Simulation summary

| Compound | Space group | Method | Energy above hull [meV/atom] | Cohesive energy [eV/atom] | States at Fermi level [per eV per atom] | Unenhanced Sommerfeld coefficient [mJ/(mol K²)] | Density [g/cm³] |
|---|---|---|---|---|---|---|---|
| VNi2Al3 | P4/mmm, no. 123 | r2SCAN | 22 | 4.67 | 0.33 | 4.68 | 5.43 |